{"compound": "Sr2Ca2Bi2O", "space_group": "No. 44", "method": "SevenNet-0 (machine-learned potential)", "cell volume V [Å³]": 422.2, "number of formula units Z": 2, "volume per atom [Å³]": 30.16}
{"compound": "CoNiAl2", "space_group": "No. 139", "method": "PET-OMat-S (machine-learned potential)", "volume of the conventional unit cell [Å³]": 189.7, "number of atoms in the cell": 16}
{"compound": "β-protactinium trihydride", "space_group": "No. 223", "method": "r2SCAN", "unit cell volume [Å³]": 302.4, "number of atoms in the cell": 32}
{"compound": "LiZrIrGe", "space_group": "No. 216", "method": "PBEsol", "volume of the conventional unit cell [Å³]": 240.2, "number of formula units Z": 4}